DFT results

## Ti2Rh2Co2ZnAl (space group Pmmm)
MACE-MPA-0 (machine-learned potential) results
volume of the unit cell (8 atoms): 106.8 Å³
volume per atom: 13.35 Å³